Calculated properties

According to r²SCAN, SbRh3 [Pm-3m] (+2.4% (001) biaxial strain) has a lowest optical phonon at the zone centre (negative if imaginary) of 95.52 cm⁻¹.

At the HSE06 level, intermetallic Sr2NaLaIr [P4/mmm] shows a lowest optical phonon at the zone centre (negative if imaginary) of 57.79 cm⁻¹.

At the MACE-MPA-0 (machine-learned potential) level, lead iron niobium oxide (Pb3FeNb2O9) [P-3m1] (constrained to the Ba3FeNb2O9 lattice) shows a lowest optical phonon at the zone centre (negative if imaginary) of -111.5 cm⁻¹.

According to HSE06, Ru6BSi2 [P-62m] has a lowest optical phonon at the zone centre (negative if imaginary) of 98.77 cm⁻¹.

At the MACE-MPA-0 (machine-learned potential) level, intermetallic MgZr2Rh [P4mm] (at p = 6 GPa) shows a lowest optical phonon at the zone centre (negative if imaginary) of 119.8 cm⁻¹.

According to GGA-PBEsol, Mg3Hf2TiIr3Al3 [Imm2] has a lowest optical phonon at the zone centre (negative if imaginary) of 80.99 cm⁻¹.

At the HSE06 level, ReFeB2 [Amm2] (remark: doubtful) shows a lowest optical phonon at the zone centre (negative if imaginary) of 198.5 cm⁻¹.

At the r²SCAN level, scandium chromium sulfide (Sc2CrS4) [C2/m] shows a lowest optical phonon at the zone centre (negative if imaginary) of 115.2 cm⁻¹.

At the MACE-MPA-0 (machine-learned potential) level, intermetallic TaCo5 [Cmmm] (constrained to the TaRh5 lattice) shows a lowest optical phonon at the zone centre (negative if imaginary) of 80.59 cm⁻¹.

At the r²SCAN level, intermetallic Ti2CuSn [P4/mmm] shows a lowest optical phonon at the zone centre (negative if imaginary) of 127.4 cm⁻¹.

At the HSE06 level, scandium carbide (Sc2C) [P-3m1] (+1% (0001) biaxial strain) shows a lowest optical phonon at the zone centre (negative if imaginary) of 201.1 cm⁻¹.

At the GGA-PBEsol level, titanium ruthenium silicide (Ti2RuSi2) [Immm] (-0.8% (001) biaxial strain) shows a lowest optical phonon at the zone centre (negative if imaginary) of 148.5 cm⁻¹.

At the PET-OMat-S (machine-learned potential) level, intermetallic Nb3MoRu2 [Cmmm] shows a lowest optical phonon at the zone centre (negative if imaginary) of 116.2 cm⁻¹.

At the CHGNet 0.3.0 (machine-learned potential) level, Nb2C [P-3m1] (-3.6% uniaxial strain along [0001], other dimensions held) shows a lowest optical phonon at the zone centre (negative if imaginary) of 82.52 cm⁻¹.

At the LDA level, barium gallium antimonide (BaGaSb) [P3m1] shows a lowest optical phonon at the zone centre (negative if imaginary) of 104.5 cm⁻¹.

At the GGA-PBEsol level, Ag2HgSiS2Se2 [Fmm2] shows a lowest optical phonon at the zone centre (negative if imaginary) of 15.52 cm⁻¹.